First-principles data

Ag2CdSiS4 (Pmn21), Ge substituting for Cd, 1 in 4 by r²SCAN → unit-cell edge length a 7.935 Å, cell parameter along the b axis 6.904 Å, c lattice constant 6.524 Å, average of the 4 shortest interatomic distances from the doping site 2.599 Å, per-atom volume change ΔV/V0 0.406 %
Al5 P3 Se3 (Pmm2), electron carriers by HSE06+SOC → absolute Seebeck coefficient S(T = 300 K) at doping level N = 1e+18 cm⁻³ -388 μV K⁻¹, absolute Seebeck coefficient S(T = 300 K) at doping level N = 1e+19 cm⁻³ -206 μV K⁻¹, absolute Seebeck coefficient S(T = 300 K) at doping level N = 1e+20 cm⁻³ -86 μV K⁻¹, absolute Seebeck coefficient S(T = 300 K) at doping level N = 1e+21 cm⁻³ -28 μV K⁻¹
C₂₄H₁₆CuF₆O₄ (P1̄) by r²SCAN+rVV10 → average volume per atom 9.6 Å3/atom
scheelite-type HfGeO₄ by r²SCAN → net magnetization 0.00 Bohr magnetons per atom
Ag2 Au1 Zn2 (C2/m) by r²SCAN → abs. cross section per particle volume (small sphere in water, 400–700 nm) 22 μm²/μm³, abs. cross section per particle volume (small sphere in water, 700–1350 nm) 1.6 μm²/μm³
Ni1 Sb1 Y2 (Amm2) by r²SCAN → heat of formation -0.80 eV atom⁻¹
Br3 O1 U1 (P4₂/mnm) by r²SCAN+rVV10 → electron effective mass for density of states calculations 12 mₑ, effective conduction band density of states (300 K) 1e+21 cm^-3, E(next same-spin CB) − E(lowest CB) 0.00 eV, hole DOS effective mass 35 mₑ, effective density of states at the valence band edge at room temperature 5.1e+21 cm^-3, VB1–VB2 splitting in the spin channel of the VBM 0.00 eV
C₆H₄N₂O₂S (P2₁/c) by HSE06 → calculated band gap 3.58 eV
Cr1 O6 Sb1 Ti1 (P4₂nm) by r²SCAN+U → Cr spin moment magnitude (with SOC) 2.43 μB
Al (100)/ML MoTe₂ junction by r²SCAN+rVV10 with HSE06 band edges (remark: this method failed a lab check: a barrier's change between two contacts, against spectra) → electron injection barrier 0.667 eV, hole injection barrier 0.709 eV
Bi1 Ga1 Pd2 Zr2 (I4̄2d) by r²SCAN → Zr-projected ⟨ωph⟩ 165 cm^-1, Pd-projected ⟨ωph⟩ 147 cm^-1, Ga-projected ⟨ωph⟩ 151 cm^-1, Bi-projected ⟨ωph⟩ 107 cm^-1
a-Hf–Si–O–N (28 at.% Hf, 8.4 at.% Si, 45.2 at.% O and 18.4 at.% N) by r²SCAN+rVV10 (remark: a learned potential made the glass) → mass per unit volume 8.34 g/cm³